Simulation summary

According to rVV10, OsS2I12 in C2/m has an average I-site bond length (first coordination sphere) of 2.648 angstrom.